First-principles data

r2SCAN+rVV10 run on a-Si–Mg–Al–O (27.9 at.% Si, 4.6 at.% Mg, 2.8 at.% Al and 64.7 at.% O) (remark: a learned potential made the glass) finished: electronic dielectric constant = 2.34, static dielectric constant = 4.93
r2SCAN+rVV10 run on a-Zn–Al–Ge–In–O (22.5 at.% Zn, 10.8 at.% Al, 6.5 at.% Ge, 3.5 at.% In and 56.8 at.% O) (remark: a learned potential made the glass) finished: electronic dielectric constant = 3.46, static dielectric constant = 11.4
r2SCAN+rVV10 run on a-Ti–La–Al–Nb–O (16.3 at.% Ti, 6.9 at.% La, 6.2 at.% Al, 5.2 at.% Nb and 65.3 at.% O) (remark: a learned potential made the glass) finished: electronic dielectric constant = 4.48, static dielectric constant = 21.5
r2SCAN+rVV10 run on a-GeSbSeS (atomic ratio Ge:Sb:Se:S = 30:21:26:23) (remark: a learned potential made the glass) finished: electronic dielectric constant = 11.7, static dielectric constant = 24.8
r2SCAN+rVV10 run on a-Zr–Hf–O–N (20.6 at.% Zr, 14.9 at.% Hf, 51.6 at.% O and 12.9 at.% N) (remark: a learned potential made the glass) finished: electronic dielectric constant = 5.30, static dielectric constant = 24.9
r2SCAN+rVV10 run on a-GaGeSe (atomic ratio Ga:Ge:Se = 5:20:75) (remark: a learned potential made the glass) finished: electronic dielectric constant = 6.55, static dielectric constant = 9.16